Computed values

Calculations on Al2 O8 P1 V1 (P2₁2₁2, No. 18) with r2SCAN yield a unit cell volume of 391.2 Å³ and a number of formula units Z of 2.